Computed values

Compound; Theory; Remark; Result
I-42d CdSnAs2(110) on P-4m2 InGaAs2(112) [zincblende (110)], fit 3; r²SCAN+rVV10 with dielectric-dependent hybrid r²SCAN band edges; not checked against measurements; "valence band offset ΔEv (positive if lower in InGaAs2) 0.01 eV; conduction band offset ΔEc (positive if lower in InGaAs2) -0.39 eV"
ZnRh2O4 (110) [Fd-3m]/TiS3 (001) [P21/m] interface; r²SCAN+rVV10 with HSE06 band edges; -; "valence band offset ΔEv (positive if lower in TiS3) -0.235 eV; conduction band offset ΔEc (positive if lower in TiS3) 1.61 eV"
R-3m NaYS2(10-14) on P63/mmc WSe2(0001); r²SCAN+rVV10 with HSE06 band edges; -; "valence band offset ΔEv (positive if lower in WSe2) -0.657 eV; conduction band offset ΔEc (positive if lower in WSe2) 1.11 eV"
AgInS2 (101) [I-42d]/WSe2 (0001) [P63/mmc] interface; r²SCAN+rVV10 with HSE06 band edges; -; "valence band offset ΔEv (positive if lower in WSe2) -0.859 eV; conduction band offset ΔEc (positive if lower in WSe2) -0.821 eV"